optB88-vdW gives orthorhombic Au6CaLi2Mg3 (space group Cmmm, orthorhombic) (remark: doubtful: it includes the strain energy of another functional's geometry) an energy of mixing from CaMgAu2 and LiMgAu2 in the P4/mmm structure of 27.78 meV/atom.